Computed values

r²SCAN+rVV10 gives (BBrCl2)(BCl3) (Pm) a hole mass (at 2° from [101]) of 1.4 m_e and a hole mass (at 2° from [10−1]) of 5.8 m_e.
r2SCAN meta-GGA predicts that Sr3ZnPdO6 (R-3c) has a hole mass (in the ab plane) of 4.4 m_e and a hole mass (along c) of 1.3 m_e.
r2SCAN meta-GGA predicts that ferrous mercury thiocyanate (HgFe(SCN)₄) (I4̄, #82) has a hole mass (in the ab plane) of 4.1 m_e and a hole mass (along c) of 22 m_e.
r²SCAN+U predicts that Ag1 Cl3 Mn1 (R3̄, #148) has a hole mass (in the ab plane) of 3.5 m_e and a hole mass (along c) of 25 m_e.
r2SCAN meta-GGA predicts that Cs1 Cu1 S3 Zr1 (Cmcm, #63) has a hole mass (along a) of 0.33 m_e, a hole mass (along c) of 0.83 m_e and a hole mass (along b) of 29 m_e.
r²SCAN+rVV10 predicts that Br1 H2 I1 Rb4 (P2/m, #10) has a hole mass (along b) of 5.5 m_e and a hole mass (at 7° from [10−1]) of 24 m_e.
r2SCAN meta-GGA predicts that Ag1 B1 Ge1 O4 (I4̄, #82) has a hole mass (in the ab plane) of 3.0 m_e and a hole mass (along c) of 9.1 m_e.
r²SCAN+rVV10 predicts that AcBiAs2 (Pm) has a hole mass (along b) of 0.14 m_e, a hole mass (normal to the bc plane) of 0.26 m_e and a hole mass (along c) of 1.4 m_e.
r²SCAN+rVV10 gives K5CuP2 (R-3m) a hole mass (in the ab plane) of 3.5 m_e and a hole mass (along c) of 4.5 m_e.
r2SCAN meta-GGA gives CaZnP2O7 (P21/c) a hole mass (along b) of 5.6 m_e, a hole mass (at 22° from a) of 12 m_e and a hole mass (at 21° from [101]) of 37 m_e.
r²SCAN+rVV10 predicts that C30H8F10N4 (P-1) has a hole mass (at 3° from a) of 1.2 m_e and a hole mass (at 4° from the normal to the ac plane) of 7.0 m_e.
r²SCAN+rVV10 gives CaHPO₃·H₂O (P2₁/c, #14) a hole mass (at 9° from c) of 5.1 m_e, a hole mass (along b) of 13 m_e and a hole mass (at 9° from the normal to the bc plane) of 29 m_e.